Ca1 In1(110) surface [Pm-3m] / DFT (r2SCAN) (remark: on (110), nearest to In) / energy of dissociatively adsorbed H2 with adjacent fragments, using the r²SCAN functional -0.62 eV